Simulation summary

orthorhombic CmRuCu (No. 74) was studied in r2SCAN meta-GGA, where its formation energy E_f calculated with spin–orbit coupling (SOC) equals -0.246 eV atom⁻¹ and its DOS(EF) (with SOC) equals 0.65 per eV per atom.